Simulation summary

According to r2SCAN with spin–orbit coupling, hole transport in MgZrN2 (I4_1/amd) (remark: The undoped crystal's own electrons and holes change the coefficient by 10 μV/K or more up to 10¹⁸ per cm³ at 900 K, and the second set's often at heavier doping and lower temperature too. Those values hang on the gap, and on giving electrons and holes the same relaxation time. r2SCAN usually makes a gap too narrow. HSE06 gives these bands a gap of 1.57 eV) has a thermopower at 300 K for a doping level of 1e+18 cm⁻³ of 512 μV/K, a thermopower at 300 K for a doping level of 1e+19 cm⁻³ of 320 μV/K, a thermopower at 300 K for a doping level of 1e+20 cm⁻³ of 159 μV/K and a thermopower at 300 K for a doping level of 1e+21 cm⁻³ of 52 μV/K.

At the HSE06 with spin–orbit coupling level, CB electrons in ordered PbZr0.25Ti0.75O3 (I4mm) shows a thermopower at 300 K for a doping level of 1e+18 cm⁻³ of -582 μV/K, a thermopower at 300 K for a doping level of 1e+19 cm⁻³ of -390 μV/K, a thermopower at 300 K for a doping level of 1e+20 cm⁻³ of -216 μV/K and a thermopower at 300 K for a doping level of 1e+21 cm⁻³ of -54 μV/K.

At the HSE06 with spin–orbit coupling level, CB electrons in Mg(IO3)2 (magnesium iodate) (P2_1) shows a thermopower at 300 K for a doping level of 1e+18 cm⁻³ of -633 μV/K, a thermopower at 300 K for a doping level of 1e+19 cm⁻³ of -435 μV/K, a thermopower at 300 K for a doping level of 1e+20 cm⁻³ of -241 μV/K and a thermopower at 300 K for a doping level of 1e+21 cm⁻³ of -77 μV/K.

At the r2SCAN with spin–orbit coupling level, CB electrons in PrOI (praseodymium oxyiodide) (P4/nmm) shows a thermopower at 300 K for a doping level of 1e+18 cm⁻³ of -648 μV/K, a thermopower at 300 K for a doping level of 1e+19 cm⁻³ of -450 μV/K, a thermopower at 300 K for a doping level of 1e+20 cm⁻³ of -254 μV/K and a thermopower at 300 K for a doping level of 1e+21 cm⁻³ of -87 μV/K.

At the HSE06 with spin–orbit coupling level, CB electrons in HgC12N6H8Br2 (P-1) shows a thermopower at 300 K for a doping level of 1e+18 cm⁻³ of -648 μV/K, a thermopower at 300 K for a doping level of 1e+19 cm⁻³ of -450 μV/K, a thermopower at 300 K for a doping level of 1e+20 cm⁻³ of -252 μV/K and a thermopower at 300 K for a doping level of 1e+21 cm⁻³ of -66 μV/K.

According to r2SCAN with spin–orbit coupling, holes in BaGa2O4 (Cmc21) (remark: The holes are so heavy that they may hop rather than move in bands, which the calculation assumes) has a thermopower at 300 K for a doping level of 1e+18 cm⁻³ of 807 μV/K, a thermopower at 300 K for a doping level of 1e+19 cm⁻³ of 609 μV/K, a thermopower at 300 K for a doping level of 1e+20 cm⁻³ of 410 μV/K and a thermopower at 300 K for a doping level of 1e+21 cm⁻³ of 208 μV/K.

According to HSE06 with spin–orbit coupling, hole transport in ordered Mg0.5Zn0.5SO4 (P2_1/c) has a thermopower at 300 K for a doping level of 1e+18 cm⁻³ of 742 μV/K, a thermopower at 300 K for a doping level of 1e+19 cm⁻³ of 544 μV/K, a thermopower at 300 K for a doping level of 1e+20 cm⁻³ of 349 μV/K and a thermopower at 300 K for a doping level of 1e+21 cm⁻³ of 171 μV/K.

According to HSE06 with spin–orbit coupling, hole transport in WO2Cl2 (tungsten dichloride dioxide) (Pmc2_1) has a thermopower at 300 K for a doping level of 1e+18 cm⁻³ of 705 μV/K, a thermopower at 300 K for a doping level of 1e+19 cm⁻³ of 507 μV/K, a thermopower at 300 K for a doping level of 1e+20 cm⁻³ of 315 μV/K and a thermopower at 300 K for a doping level of 1e+21 cm⁻³ of 152 μV/K.